According to r²SCAN+rVV10, CrSn4Se8 (R-3m) has an electric field gradient V_zz at Cr of -0.55 ×10²¹ V/m², an asymmetry parameter η of the Cr EFG tensor of 0.85, a magnitude of e²qQ/h at the Cr site of 1.99 MHz and a highest Cr NQR frequency of 1.11 MHz.

At the r²SCAN level, V2Fe5SiB2 (No. 127) shows an electric field gradient V_zz at V of 3.66 ×10²¹ V/m², an asymmetry parameter η of the V EFG tensor of 0.27, a magnitude of e²qQ/h at the V site of 4.60 MHz, a highest V NQR frequency of 0.979 MHz, an electric field gradient V_zz at Si of 1.93 ×10²¹ V/m² and an asymmetry parameter η of the Si EFG tensor of 0.02.